Calculated properties

Within r2SCAN meta-GGA, Sc2Se3 (R-3) is found to have a highest polar longitudinal frequency of 313 cm-1.
Co3AsO8 (C2/m) was studied in r²SCAN+U and HSE06, where its highest polar longitudinal frequency equals 710 cm-1.
Within r2SCAN meta-GGA, TiRuAl2 (F-43m) is found to have a highest polar longitudinal frequency of 386 cm-1.
C2H3KN8O2 (P-1) was studied in r²SCAN and r²SCAN+rVV10, where its highest polar longitudinal frequency equals 3601 cm-1.
Ba2Zn2(PO4)2(TeO3) (P21/c) was studied in r2SCAN meta-GGA, where its highest polar longitudinal frequency equals 1115 cm-1.
Rb2PaF7 (C2/c) was studied in r2SCAN meta-GGA, where its highest polar longitudinal frequency equals 541 cm-1.
Within r2SCAN meta-GGA, γ-manganese tetraphosphide is found to have a highest polar longitudinal frequency of 537 cm-1.
Within r²SCAN+U and HSE06, manganese oxyhydroxide (Pnma) is found to have a highest polar longitudinal frequency of 3115 cm-1.
Within r²SCAN+U and HSE06, Mg2VF6 (P42/mnm) is found to have a highest polar longitudinal frequency of 602 cm-1.
Within r²SCAN and r²SCAN+rVV10, AgInGeTe4 (I-4) is found to have a highest polar longitudinal frequency of 234 cm-1.
Within r²SCAN and PBEsol+U, barium ruthenate (P3m1) is found to have a highest polar longitudinal frequency of 669 cm-1.
PbHfS3 (Pnma) was studied in r2SCAN meta-GGA, where its highest polar longitudinal frequency equals 334 cm-1.
Within r²SCAN+U and HSE06, MnPdTeO6 (P-31c) is found to have a highest polar longitudinal frequency of 687 cm-1.
Within r²SCAN+U and HSE06, MgCoP4O12 (C2/c) is found to have a highest polar longitudinal frequency of 1376 cm-1.
Within r2SCAN meta-GGA, Ca2TeF2 (I4/mmm) is found to have a highest polar longitudinal frequency of 419 cm-1.
Within r2SCAN meta-GGA, lithium aluminum nitride (Ia-3) is found to have a highest polar longitudinal frequency of 860 cm-1.